First-principles data

Task: estimate the rev-vdW-DF2 result for Sc2Te3 (P2/m).
Answer: unit-cell volume 586.6 Å³ and number of formula units Z 4

Task: estimate the r2SCAN+rVV10 result for Be₂GeSiP₄ (I4̄).
Answer: unit-cell volume 271.5 Å³, number of formula units Z 2 and volume per atom 16.97 Å³

Q: What does LDA give for TiZrCd₂O₄S₂ (I4mm)?
A: The unit-cell volume (20 atoms) is 308.9 Å³.

Task: estimate the GGA-PBEsol result for Al₄P₃As (Pm).
Answer: unit-cell volume 337.6 Å³ and number of formula units Z 2

Q: What does GFN1-xTB (tight binding) give for ordered GaP₀.₂As₀.₈ (I4̄m2)?
A: The unit-cell volume is 473.9 Å³ and the number of atoms in the cell is 20.

Q: What does r²SCAN give for Al₄Be₂₀RuCo₄Si (R3m)?
A: The unit-cell volume (hexagonal axes) is 789.3 Å³ and the number of atoms in the cell is 90.

Task: estimate the SevenNet-l3i5 (machine-learned potential) result for Cu₃Ni₂ (C2/m).
Answer: unit-cell volume (Z = 2) 113.1 Å³

Q: What does r²SCAN give for TaInS₂ (R3̄m)?
A: The unit-cell volume (hexagonal axes) is 258.8 Å³ and the number of formula units Z is 3.